DFT results

orthorhombic EuCm₃V₄O₁₆ (C222, #21) | DFT-r2SCAN | unit cell volume (48 atoms) 680.2 Å³
K2TaNb5O16 (P1) | SevenNet-0 (machine-learned potential) | unit cell volume 330.1 Å³ | number of atoms in the cell 24
GeCl3 (R-3) | DFT (LDA) | unit cell volume (hexagonal axes) 645.0 Å³ | number of formula units Z 6
orthorhombic CaSr₂PdO₅ (Immm, #71) | PET-MAD-S 1.6 (machine-learned potential) | unit cell volume 260.0 Å³ | number of formula units Z 2 | volume per atom 14.45 Å³
rhombohedral lanthanum nickel manganite (R3̄, #148) | DFT-PBE | unit cell volume (hexagonal axes) 353.4 Å³ | number of atoms in the cell 30
hexagonal Ti₆GeSi₂ (P6̄2m, #189) | TM | unit cell volume 141.0 Å³ | number of formula units Z 1
tetragonal Cs₂MnF₂Br₄ (I4/mmm, #139) | MACE-MPA-0 (machine-learned potential) | unit cell volume (18 atoms) 620.7 Å³ | volume per atom 34.48 Å³
KNaSr2Cl6 (R3) | DFT-HSE06 | unit cell volume (hexagonal axes) 949.3 Å³ | number of formula units Z 3
tetragonal GST124 (I4̄m2, #119) | DFT-PBEsol | unit cell volume (Z = 2) 429.9 Å³
LiHgC12 (P6/mmm) | DFT-r2SCAN (remark: doubtful: it relaxed to a cell whose proportions differ from the given one's by over 8%) | unit cell volume (14 atoms) 168.2 Å³
orthorhombic YFeO3 (Pnma) | DFT-PBEsol | unit cell volume 209.5 Å³ | number of atoms in the cell 20
cubic W₃Sn (Pm3̄n, #223) | PET-OMAD-S (machine-learned potential) | unit cell volume 132.1 Å³ | number of formula units Z 2
orthorhombic TmPdAs (Pnma, #62) | DFT-r2SCAN | unit cell volume 222.4 Å³ | number of atoms in the cell 12
tetragonal Co₄Pt (I4/m, #87) | GAM | unit cell volume (10 atoms) 121.9 Å³
tetragonal SnAs₂Se₄ (I4̄m2, #119) | PET-OMat-S (machine-learned potential) | unit cell volume (Z = 2) 350.0 Å³ | volume per atom 25.00 Å³
cubic Ta₇MnFe₈Sb₇Te (F4̄3m, #216) | DFT-r2SCAN | unit cell volume (96 atoms) 1655 Å³
orthorhombic MgAgCd₂Te₄ (Ama2, #40) | SOGGA | unit cell volume 1041 Å³ | number of formula units Z 4 | volume per atom 32.52 Å³
hexagonal La₃RhPd₂Ga₃ (P6̄2m, #189) | DFT-r2SCAN | unit cell volume 192.9 Å³ | number of atoms in the cell 9 | volume per atom 21.43 Å³
Ru5Si3 (Pbam) | DFT-PBEsol | unit cell volume (Z = 2) 204.0 Å³
rhombohedral BaMnFeP₂O₈ (R3, #146) | DFT-r2SCAN (remark: not the ground state) | unit cell volume (hexagonal axes, 39 atoms) 485.9 Å³
monoclinic HfTiS₂Se₂ (P2/m, #10) | PBE+D3(BJ) | unit cell volume 127.0 Å³ | number of formula units Z 1 | volume per atom 21.17 Å³
TiCoSb (P4/nmm) | SevenNet-l3i5 (machine-learned potential) | unit cell volume 102.3 Å³ | number of atoms in the cell 6 | volume per atom 17.05 Å³
L12 Ag₃In | PET-OMAD-S (machine-learned potential) | unit cell volume (Z = 1) 71.02 Å³
orthorhombic TiW (Cmmm, #65) | DFT-r2SCAN | unit cell volume 64.00 Å³ | number of atoms in the cell 4 | volume per atom 16.00 Å³